DFT results

At the DFT (r2SCAN) level, a (012) slab of Nb-W compound NbW9 [P-1] shows a WF of 4.8 eV.

At the DFT (r2SCAN) level, a (31-2) slab of platinum titanium sulfide (PtTi4S8) [C2/m] (terminated by a half layer of Pt, with 2 S beneath) shows a WF of 5.2 eV.

At the DFT (r2SCAN) level, a (201) slab of Pd-Sn compound PdSn2 [Cmce] shows a WF of 4.4 eV.

According to DFT (LDA), a (001) slab of Y-Cu-Zn compound Y3Cu2Zn4 (film thickness ~8 Å, plane indexed on the ordered lattice) has a WF of 3.8 eV.

At the DFT (r2SCAN) level, a (001) slab of scandium hafnium germanide (ScHfGe2) [Amm2] (Ge-terminated, with Hf beneath) shows a WF of 4.5 eV.

At the DFT (r2SCAN) level, a (001) slab of Ca-Au-Sn compound CaAuSn [Imm2] (terminated by a half layer of Ca, with Ca and 2 Sn beneath) shows a WF of 2.6 eV.

According to hybrid DFT (HSE06), a (100) slab of strontium magnesium palladium germanide (SrMgPdGe2) [I-4m2] (d_slab = 4.3 Å) has a WF of 2.9 eV.

According to DFT (r2SCAN), a (10-10) slab of Nd-Pt-Sn compound NdPtSn [P-62m] (Nd-terminated, with Pt beneath) has a WF of 3.0 eV.

At the hybrid DFT (HSE06) level, a (110) slab of B2 PtSc (d_slab = 13.8 Å) shows a WF of 3.6 eV.

At the DFT (r2SCAN) level, the (100) surface of PtGa [P213] shows a WF of 4.6 eV.

At the DFT (r2SCAN) level, a (0001) slab of Ta-Nb compound Ta7Nb2 [P-3m1] (Ta-terminated, with Ta and Ta beneath) shows a WF of 3.9 eV.

According to DFT (r2SCAN), a (11-1) slab of Ir-Bi compound IrBi2 [P2_1/c] has a WF of 4.0 eV.

At the DFT (r2SCAN) level, a (001) slab of Sr-La-Mn-Sn compound SrLa3Mn4Sn4 [P4/nmm] shows a WF of 1.9 eV.

According to DFT (r2SCAN), a (110) slab of Ti-Pt compound TiPt2 [Immm] has a WF of 4.7 eV.

According to r2SCAN+rVV10, a (021) slab of tantalum niobium boride (TaNbB) [Cmcm] has a WF of 4.1 eV.

According to DFT (r2SCAN), a (010) slab of Mn-Fe-Ga compound MnFe14Ga [Cmmm] (terminated by 8 Fe, with MnFe6Ga beneath) has a WF of 4.8 eV.